According to r2SCAN, tetragonal LaPd$_2$Al$_4$Si (space group #129) has a bulk modulus B of 110 GPa.